CaSHI (P6$_{3}$mc, no. 186)
functional: r²SCAN shifted to the HSE06 gap with spin–orbit coupling
onset of direct absorption at 1 per μm: 5.00 eV
calculated onset above band gap: 0.51 eV
onset of direct absorption at 10 per μm: 5.31 eV
direct absorption at 589 nm: 0.00 per μm
efficiency of an ideal solar cell 0.5 μm thick by direct absorption: 0.0 %